Formula	Symmetry	Functional	Result
P42/mnm TaO2(100) on Imm2 Cu2SnTe3(101), fit 2	-	r²SCAN+rVV10	work of separation 0.592 J/m²; shortest distance across 2.14 Å; contact potential 0.199 eV
Au₂O₆Ru	P4̄n2	r2SCAN	volume 12.8 Å³ per atom